First-principles data

With r2SCAN+rVV10, we obtain for ordered AgAlSe0.5S1.5 in #5 an electron effective mass of 0.23 m₀. With r2SCAN+rVV10, we obtain for YNdNBr3 in #12 an electron effective mass of 1.50 m₀. With DFT-LDA, we obtain for Mg2SCl2 in #166 an electron effective mass of 0.50 m₀. With DFT-LDA, we obtain for ordered Cd0.2Mg0.2Zn0.6S0.2Te0.8 in #8 an electron effective mass of 0.09 m₀. With r2SCAN+U, we obtain for CoLiBO3 in #2 an electron effective mass of 17.00 m₀. With r2SCAN+U, we obtain for KY2MnO5 in Immm an electron effective mass of 1.00 m₀. With AK13, we obtain for Mg2GeSiP4 in I-4 an electron effective mass of 0.78 m₀. With r2SCAN+U+rVV10, we obtain for Cr3TeI6Cl in #156 an electron effective mass of 1.60 m₀.